{"formula": "WC-type MoN", "sg": "P-6m2", "case": "+2.25% shear strain between [1-100] and [11-20]", "xc": "PBEsol+DMFT", "electronic heat capacity coefficient γ [mJ/(mol K²)]": 3.020}